Task: estimate the r2SCAN meta-GGA result for CeRb₂Te₃O₁₂ (R3̄m, rhombohedral).
Answer: unit cell volume (hexagonal axes, Z = 3) 876.4 Å³ and volume per atom 16.23 Å³

Task: estimate the GGA-PBEsol result for NbMoY₂Si₂ (P4̄m2, tetragonal).
Answer: unit cell volume 116.9 Å³ and number of formula units Z 1

Task: estimate the HSEsol result for PtSbTe (Pmn2₁, orthorhombic).
Answer: unit cell volume (Z = 2) 144.5 Å³

Q: What does PBEsol+D3(BJ)-ATM+SOC give for BaSi2 (P4332)?
A: The unit cell volume is 285.0 Å³ and the number of formula units Z is 4.